## Cs4Ni3F10 (Cmce)
r2SCAN+DMFT at 600 K results
magnetic-ion contribution to the states at the poorer edge of that gap: 77 %